According to r2SCAN meta-GGA, orthorhombic K₂CrH₂O (No. 71) has a magnetic moment per formula unit of 0.00 μB.

At the r2SCAN+U level, orthorhombic Mg₃CdV₄F₁₆ (No. 65) shows a magnetic moment per formula unit of 0.00 μB.

At the r2SCAN meta-GGA level, triclinic Ag₂CuPO₄ (No. 1) shows a magnetic moment per formula unit of 0.00 μB.

According to r2SCAN+U, Ac3NpO7 (Cmcm) has a magnetic moment per formula unit of 2.00 μB.

At the r2SCAN+rVV10 level, cubic Cs₂PbCl₆ (caesium hexachloroplumbate(IV)) (No. 225) shows a magnetic moment per formula unit of 0.00 μB.

At the r2SCAN meta-GGA level, orthorhombic Mg₂ZrO₄ (No. 55) shows a magnetic moment per formula unit of 0.00 μB.

At the r2SCAN meta-GGA level, orthorhombic MgTi₂N₃ (No. 62) shows a magnetic moment per formula unit of 0.00 μB.

At the r2SCAN+rVV10 level, orthorhombic SiSe (silicon monoselenide) (No. 36) shows a magnetic moment per formula unit of 0.00 μB.